Within DFT (PBEsol), Ta3Nb3As3Sb2P (C2) is found to have a softest optical mode frequency at q = 0 (negative if unstable) of 81.69 cm-1.
HfPtSe4 (P1) was studied in DFT-LDA, where its hole eff. mass (directional harmonic avg.) equals 0.598 m0.
Within r2SCAN + spin-orbit coupling, CaAu2SnSe4 (I222) is found to have an a-axis electrical conductivity per relaxation time σ/τ of the undoped material at 600 K of 1.2e-05 ×10¹⁸ per Ω m s, an a-axis electrical conductivity per relaxation time σ/τ of the undoped material at 900 K of 0.0014 ×10¹⁸ per Ω m s, an intrinsic σ/τ along b at 600 K of 1.6e-05 ×10¹⁸ per Ω m s, an intrinsic σ/τ along b at 900 K of 0.0020 ×10¹⁸ per Ω m s, an intrinsic c-axis conductivity per unit relaxation time (σc/τ) at T = 600 K of 8.9e-06 ×10¹⁸ per Ω m s and an intrinsic c-axis conductivity per unit relaxation time (σc/τ) at T = 900 K of 0.0013 ×10¹⁸ per Ω m s.
TiVO4 (Cm) (absolute temperature 300 K) was studied in r2SCAN+U, where its median mean free path Λ of thermal energy carriers equals 31 nm, its median group velocity vg of the heat carriers equals 3.9 km s⁻¹ and its κ-weighted median phonon relaxation time equals 6.6 ps.
Conduction electrons in C7H2Ag2O6 (C2/c) was studied in HSE06 + spin-orbit coupling (remark: The electrons are so heavy that they may hop rather than move in bands, which the calculation assumes), where its absolute Seebeck coefficient S(T = 600 K) at doping level N = 1e+18 cm⁻³ equals -812 μV K⁻¹, its absolute Seebeck coefficient S(T = 600 K) at doping level N = 1e+19 cm⁻³ equals -614 μV K⁻¹, its absolute Seebeck coefficient S(T = 600 K) at doping level N = 1e+20 cm⁻³ equals -415 μV K⁻¹ and its absolute Seebeck coefficient S(T = 600 K) at doping level N = 1e+21 cm⁻³ equals -213 μV K⁻¹.
inverse spinel nickel cobaltite (Imma) was studied in r2SCAN+U, where its bulk modulus B0 equals 212 GPa.
Within r2SCAN+U, trirutile LiFe2F6 (P42nm) (absolute temperature 300 K) is found to have an intragrain lattice thermal conductivity along a for a grain size of 100 nm of 3.0 W/m-K, a lattice contribution to the thermal conductivity along b within one grain of size 100 nm of 3.0 W/m-K and a lattice thermal conductivity along the c axis within a single 100 nm grain of 2.3 W/m-K.
Within DD-r2SCANH, NaSr2AcTe2Se2 (P2/m) is found to have a calculated minimum vertical band gap of 2.714 eV.
The neutral Zr vacancy (13-fold site) in Zr6RhSb2 (P31m) (pure-element reservoirs, 27-atom supercell) was studied in r2SCAN+SOC (remark: doubtful: it includes the strain energy of another functional's geometry), where its formation energy E_f equals 2.89 eV.
La6MgGa (I4/mmm) was studied in r2SCAN meta-GGA, where its average Bader volume of La equals 34.9 Å3, its average Bader volume of Mg equals 26.0 Å3 and its average Bader volume of Ga equals 35.3 Å3.
The P vacancy in Ga3AlP4 (I-42m) (in the growth environment that most promotes this defect) was studied in r2SCAN with HSE06 band edges (remark: further charges may be stable), where its formation energy (charge +3, Fermi level at VBM) equals 1.35 eV, its formation energy (charge +2, Fermi level at VBM) equals 1.54 eV, its formation energy (charge +1, Fermi level at VBM) equals 1.67 eV, its formation energy (charge 0, Fermi level at VBM) equals 2.96 eV, its formation energy (charge -1, Fermi level at VBM) equals 4.27 eV and its formation energy (charge -2, Fermi level at VBM) equals 6.45 eV.
Within r2SCAN+rVV10, KAg2NbSe4 (Ama2) (remark: has imaginary modes) is found to have a minimum phonon frequency (negative if imaginary) of -25 cm-1, a highest lattice vibrational frequency of 321 cm-1 and a highest long-wavelength LO phonon frequency ωLO of 321 cm-1.